Calculated properties

orthorhombic Bi3CoO7 (space group Ama2) was studied in r²SCAN+U, where its maximum polar-mode LO frequency ω_LO equals 590 cm⁻¹.

Within r²SCAN and r²SCAN+rVV10, tetragonal Hg2Cd2ZnTe5 (space group I-4m2) is found to have a maximum polar-mode LO frequency ω_LO of 181 cm⁻¹.

Within r²SCAN, monoclinic Lu2W3O12 (space group C2/c) is found to have a maximum polar-mode LO frequency ω_LO of 971 cm⁻¹.

Within r²SCAN, monoclinic CsYP2O7 (space group P2_1/c) is found to have a maximum polar-mode LO frequency ω_LO of 1228 cm⁻¹.

Within r²SCAN, monoclinic KNdP4O12 (space group P2_1) is found to have a maximum polar-mode LO frequency ω_LO of 1330 cm⁻¹.

Within r²SCAN, orthorhombic PrZr2F11 (space group Ibam) is found to have a maximum polar-mode LO frequency ω_LO of 648 cm⁻¹.

Within r²SCAN and r²SCAN+rVV10, PuBr3-type NdBr3 is found to have a maximum polar-mode LO frequency ω_LO of 197 cm⁻¹.

rhombohedral AlSiP (space group R3m) was studied in r²SCAN, where its maximum polar-mode LO frequency ω_LO equals 504 cm⁻¹.

triclinic C6H12FeN8O8 (space group P-1) was studied in r²SCAN and r²SCAN+rVV10, where its maximum polar-mode LO frequency ω_LO equals 3645 cm⁻¹.

Within r²SCAN+rVV10 and HSE06, rhombohedral Fe(H2PO2)3 (space group R-3) is found to have a maximum polar-mode LO frequency ω_LO of 2508 cm⁻¹.

Bi2CuFeO6 (space group R3) was studied in r²SCAN+U and HSE06, where its maximum polar-mode LO frequency ω_LO equals 601 cm⁻¹.

trigonal BaZnBe2(BO3)2F2 (space group P-3) was studied in r²SCAN, where its maximum polar-mode LO frequency ω_LO equals 1381 cm⁻¹.